Computed values

optPBE-vdW run on S4 Te2 Ti2 V1 in P3m1 (remark: another spin order may be lower) finished: magnetic moment = 0.96 μB/formula unit
r2SCAN+rVV10 run on Ag2GeSeS2 in Cc finished: magnetic moment = 0.00 μB/formula unit